First-principles data

MgHg2S3 [Imm2, No. 44] (temperature: 600, bands: hse06, carriers: electrons, doping: 19) was studied in strained cells' levels (r²SCAN, without spin-orbit coupling), where its deformation potential constant E1 for electrons equals 3.6 eV.
Ag2HgSiSe2S2 [C2] was studied in strained cells' levels (r²SCAN, without spin-orbit coupling), where its deformation potential constant E1 for electrons equals 6.2 eV.
Within strained cells' levels (r²SCAN, without spin-orbit coupling), In4Se3 [Pnnm] (temperature: 600, bands: hse06, carriers: electrons, doping: 19) is found to have a deformation potential constant E1 for electrons of 2.1 eV.